DFT results

Formula; Symmetry; System; Method; Electrons' deformation potential [eV]
In2Ga2SnTe4; C2; temperature: 600, bands: hse06, carriers: electrons, doping: 19; strained cells' levels (r2SCAN, without spin-orbit coupling); 4.5